crystal & symmetry & method & result \\
\hline
TlNiCrS3 & P21/m & r²SCAN & E_hull 59 meV per atom; atomisation energy per atom 3.86 eV per atom; DOS at EF 0.22 per eV per atom; unrenormalized Sommerfeld coefficient γ0 3.06 mJ/(mol K²); density 5.52 g/cm^3; DFT+SOC formation energy -0.652 eV per atom \\
K4NaPa3S8 & R-3m & r2SCAN+rVV10 & E_hull 35 meV per atom; atomisation energy per atom 4.88 eV per atom; DOS at EF 0.37 per eV per atom; unrenormalized Sommerfeld coefficient γ0 13.9 mJ/(mol K²); density 4.47 g/cm^3; DFT+SOC formation energy -1.749 eV per atom \\
Mg2NiCu5 & P4/mmm & r²SCAN & E_hull 80 meV per atom; atomisation energy per atom 3.47 eV per atom; DOS at EF 0.37 per eV per atom; unrenormalized Sommerfeld coefficient γ0 6.88 mJ/(mol K²); density 6.95 g/cm^3 \\
Ba3Pt2 & P-3m1 & r²SCAN & E_hull 42 meV per atom; atomisation energy per atom 4.24 eV per atom; DOS at EF 0.60 per eV per atom; unrenormalized Sommerfeld coefficient γ0 7.05 mJ/(mol K²); density 7.91 g/cm^3; DFT+SOC formation energy -0.695 eV per atom \\